First-principles data

We ran hybrid DFT (HSE06) on WGe2 [I4/mmm] (-1% uniaxial strain along [110]) and found that its lowest q = 0 optical phonon frequency ν_opt (minus sign if imaginary) is 165.9 1/cm.
When AgCuFe2O4 [P-6m2, #187] is calculated with PET-OMat-S (machine-learned potential), the lowest q = 0 optical phonon frequency ν_opt (minus sign if imaginary) is 57.47 1/cm.
When Mn2IrCo2PdGa2 [P-4m2, #115] is calculated with PET-OMat-S (machine-learned potential), the lowest q = 0 optical phonon frequency ν_opt (minus sign if imaginary) is 84.07 1/cm.
When MgTi2O5 [Cmcm, #63] (on the lattice of MgCr2O5) is calculated with DFT (PBEsol), the lowest q = 0 optical phonon frequency ν_opt (minus sign if imaginary) is -152.1 1/cm.
When In3Al2P2As3 [R3m] is calculated with DFT (r2SCAN), the lowest q = 0 optical phonon frequency ν_opt (minus sign if imaginary) is 37.35 1/cm.
When BaScZn4 [Pmmm, #47] is calculated with DFT-LDA, the lowest q = 0 optical phonon frequency ν_opt (minus sign if imaginary) is 86.51 1/cm.
When MgInBi [F-43m, #216] is calculated with WC, the lowest q = 0 optical phonon frequency ν_opt (minus sign if imaginary) is 65.48 1/cm.
When CaCo2Si2 [I4/mmm, #139] is calculated with PET-OMat-S (machine-learned potential), the lowest q = 0 optical phonon frequency ν_opt (minus sign if imaginary) is 207.6 1/cm.
When Sr2CdO3 [Immm, #71] is calculated with DFT (PBEsol), the lowest q = 0 optical phonon frequency ν_opt (minus sign if imaginary) is 62.98 1/cm, the mean electronic dielectric constant ε∞ is 4.632 and the isotropically averaged refractive index n(λ → ∞) is 2.152.
We ran DFT (PBEsol) on YScAu2O6 [P2/m, #10] and found that its lowest q = 0 optical phonon frequency ν_opt (minus sign if imaginary) is 44.28 1/cm.
When Mg2Zn2S3Te [R3m] (-0.75% biaxial strain in the (0001) plane) is calculated with DFT (PBEsol), the lowest q = 0 optical phonon frequency ν_opt (minus sign if imaginary) is 26.93 1/cm.
We ran SevenNet-l3i5 (machine-learned potential) on RuIrNiAl3 [P4mm] and found that its lowest q = 0 optical phonon frequency ν_opt (minus sign if imaginary) is 78.27 1/cm.
We ran DFT (PBEsol) on ZnMoO4 [I41/a] and found that its lowest q = 0 optical phonon frequency ν_opt (minus sign if imaginary) is -76.10 1/cm.
We ran DFT (PBEsol) on NiAuPb2 [P-3m1, #164] (-2.4% biaxial strain in the (10-10) plane) and found that its lowest q = 0 optical phonon frequency ν_opt (minus sign if imaginary) is 77.44 1/cm.
When Al8P4As3Sb [P3m1] is calculated with PET-MAD-S 1.6+D3(BJ) (machine-learned potential), the lowest q = 0 optical phonon frequency ν_opt (minus sign if imaginary) is 35.91 1/cm.
When BaW2O6 [C2/m, #12] is calculated with hybrid DFT (HSE06), the lowest q = 0 optical phonon frequency ν_opt (minus sign if imaginary) is 82.15 1/cm.